Calculated properties

At the r²SCAN+SOC level, Ta8In (I4/mmm) shows a cell volume V of 331.3 Å³, a number of formula units Z of 2 and a volume per atom of 18.41 Å³.

According to DFT (LDA), K2SeO (P6_3mc) has a cell volume V (Z = 2) of 178.8 Å³ and a volume per atom of 22.35 Å³.

According to DFT-PBEsol, TiMoRu (P4/nmm) has a unit cell volume (6 atoms) of 87.61 Å³.

At the HISS level, Al2In2BiAsSb2 (Fmm2) shows a unit-cell volume of 973.6 Å³ and a number of atoms in the cell of 32.

According to DFT-r2SCAN, V2Ru3In (P-3m1) has a unit cell volume of 86.40 Å³ and a number of atoms in the cell of 6.

According to SevenNet-l3i5 (machine-learned potential), PdTiGe (P4/nmm) has a unit-cell volume (Z = 2) of 98.57 Å³.

At the DFT-PBEsol level, TaNbCo3Cu (R3m) shows a unit cell volume (hexagonal axes) of 224.4 Å³ and a number of atoms in the cell of 18.

According to DFT-PBEsol, GaScO3 (R32) has a cell volume V (hexagonal axes) of 320.4 Å³ and a number of formula units Z of 6.

At the DFT-r2SCAN level, HfVCN (P4/nmm) shows a unit cell volume (Z = 2) of 84.72 Å³.

According to DFT-PBE, Ga2NP (P3m1) has a volume of the conventional unit cell of 64.56 Å³, a number of formula units Z of 1 and a volume per atom of 16.14 Å³.

According to DFT-r2SCAN, CaPd2As2 (Pccn) has a conventional cell volume of 379.4 Å³ and a number of formula units Z of 4.

According to DFT-HSE06, SrCaGa4O8 (P2_1/c) has a cell volume (56 atoms) of 779.5 Å³ and a volume per atom of 13.92 Å³.

At the DFT (LDA) level, Pb2SeS (P-4m2) shows a unit cell volume of 142.2 Å³ and a number of atoms in the cell of 4.

According to r²SCAN+rVV10, AgGa15Se40 (P1) has a unit cell volume (56 atoms) of 1435 Å³.

At the DFT-PBEsol level, W2RuAg (P4/mmm) shows a cell volume (4 atoms) of 60.15 Å³.

According to DFT-r2SCAN, Zn4MnS5 (P3m1) has a unit cell volume (20 atoms) of 399.2 Å³ and a volume per atom of 19.96 Å³.

At the r²SCAN+U level, CuTi(PO4)2 (P1) shows a volume of the conventional unit cell of 432.7 Å³ and a number of atoms in the cell of 36.

According to DFT-PBEsol, Pb4Te3S (Pm-3m) has a cell volume of 252.5 Å³, a number of formula units Z of 1 and a volume per atom of 31.57 Å³.

At the DFT-r2SCAN level, RbHgPd2F8 (P-1) shows a conventional cell volume (12 atoms) of 198.8 Å³ and a volume per atom of 16.57 Å³.

According to AM05, TaHfMo2P4 (Amm2) has a unit cell volume (Z = 2) of 241.9 Å³ and a volume per atom of 15.12 Å³.

At the DFT-r2SCAN level, HfZrTi2Mo2N6 (Pm) shows a unit cell volume (12 atoms) of 127.1 Å³.

At the DFT-r2SCAN level, CoRh2Au (I-4m2) shows a unit cell volume of 114.0 Å³ and a number of atoms in the cell of 8.

According to r²SCAN+rVV10, Pt2BiSb (Pbcm) has a cell volume of 346.7 Å³ and a number of atoms in the cell of 16.

At the DFT-r2SCAN level, Y2Sc4O9 (P6_3cm) shows a cell volume V (Z = 2) of 387.0 Å³.

At the DFT-r2SCAN level, Sc2Mn5 (C2) shows a cell volume V of 1617 Å³ and a number of formula units Z of 14.

At the DFT-PBE level, Mg3Mn5O12 (P1) shows a volume of the conventional unit cell of 197.8 Å³ and a number of formula units Z of 1.

According to DFT-r2SCAN, ScPd6Pb2 (P-62m) has a cell volume of 159.0 Å³ and a number of formula units Z of 1.

According to DFT-r2SCAN, Ta2VC3 (Immm) has a unit cell volume (Z = 2) of 125.9 Å³.

At the r²SCAN+rVV10 level, LiHg2GaS4 (I-4) shows a volume of the conventional unit cell of 357.0 Å³, a number of formula units Z of 2 and a volume per atom of 22.31 Å³.

At the r²SCAN+rVV10 level, Cs4Au6S5 (P31m) shows a unit-cell volume of 472.5 Å³, a number of atoms in the cell of 15 and a volume per atom of 31.50 Å³.

At the MACE-MPA-0 (machine-learned potential) level, Cd2HfSnO6 (R3) shows a conventional cell volume (hexagonal axes) of 387.4 Å³, a number of atoms in the cell of 30 and a volume per atom of 12.91 Å³.

According to TM, Na2GaAlO4 (I-4) has a unit cell volume of 197.6 Å³ and a number of formula units Z of 2.